DFT results

Crystal & Symmetry & Method & Remark & Result & experiment \\
\hline
cubic LaIrF6 & Fm-3m & DFT-r2SCAN & has imaginary modes & electronic permittivity 2.35; ionic permittivity 2.52; refractive index 1.53; birefringence 0.000; reflectance below the gap 0.044; electronic polarisability 12.0 Å³ per formula unit & - \\
trigonal Sr2Zn2O2SeS & P3m1 & DFT-r2SCAN & - & electronic permittivity 4.60; ionic permittivity 5.75; refractive index 2.14; birefringence 0.206; reflectance below the gap 0.132; electronic polarisability 20.7 Å³ per formula unit & - \\
defect chalcopyrite HgGa2S4 & - & DFT-HSE06 & - & electronic permittivity 5.71; refractive index 2.39; birefringence 0.056; reflectance below the gap 0.168; electronic polarisability 23.4 Å³ per formula unit & refractive index = 2.6592 (at 549.5 nm, in the basal plane, 298 K), size of the birefringence = 0.06 (defect chalcopyrite, approximate) \\
triclinic Fe2InSnO6 & P1 & r²SCAN+U and HSE06 & - & electronic permittivity 4.71; ionic permittivity 9.74; refractive index 2.17; birefringence 0.046; reflectance below the gap 0.136; electronic polarisability 15.2 Å³ per formula unit & - \\
BiAl2Se4 & P4/nnc & r²SCAN and r²SCAN+rVV10 & - & electronic permittivity 7.02; ionic permittivity 7.35; refractive index 2.65; birefringence 0.181; reflectance below the gap 0.204; electronic polarisability 30.1 Å³ per formula unit & - \\
NaO2 & Pnnm & r²SCAN and HSE06 & - & electronic permittivity 2.08; ionic permittivity 2.11; refractive index 1.44; birefringence 0.099; reflectance below the gap 0.033; electronic polarisability 2.49 Å³ per formula unit & - \\
ZnMn2GeO6 & R3 & r²SCAN+U and HSE06 & - & electronic permittivity 5.74; ionic permittivity 9.82; refractive index 2.39; birefringence 0.129; reflectance below the gap 0.169; electronic polarisability 14.8 Å³ per formula unit & - \\
KMnPO4 & P-1 & DFT-HSE06 & - & electronic permittivity 2.46; refractive index 1.57; birefringence 0.025; reflectance below the gap 0.049; electronic polarisability 8.21 Å³ per formula unit & - \\
cubic PtIn6Ga2O8 & Fm-3m & DFT-HSE06 & - & electronic permittivity 5.99; refractive index 2.45; birefringence 0.000; reflectance below the gap 0.176; electronic polarisability 37.6 Å³ per formula unit & - \\
alpha-BaV2(P2O7)2 & - & r²SCAN+U and HSE06 & - & electronic permittivity 2.95; ionic permittivity 6.18; refractive index 1.72; birefringence 0.031; reflectance below the gap 0.070; electronic polarisability 24.9 Å³ per formula unit & - \\
rhombohedral MgMnF6 & R-3 & DFT-HSE06 & - & electronic permittivity 2.38; refractive index 1.54; birefringence 0.008; reflectance below the gap 0.046; electronic polarisability 7.06 Å³ per formula unit & - \\
orthorhombic LuCuS2 & Pnma & DFT-HSE06 & - & electronic permittivity 6.39; refractive index 2.53; birefringence 0.126; reflectance below the gap 0.188; electronic polarisability 12.1 Å³ per formula unit & - \\